BaSrMgWO6 (space group F-43m); r²SCAN shifted to the HSE06 gap; direct absorption onset at α = 10 μm⁻¹: 4.97 eV; direct absorption coefficient at 589 nm: 0.00 per μm; ideal PCE at 0.5 μm absorber thickness (direct transitions only): 0.0 %
Cs2B12Cl12 (space group Fm-3); r²SCAN+rVV10 shifted to the HSE06 gap; direct absorption onset at α = 10 μm⁻¹: 6.87 eV; direct absorption coefficient at 589 nm: 0.00 per μm; ideal PCE at 0.5 μm absorber thickness (direct transitions only): 0.0 %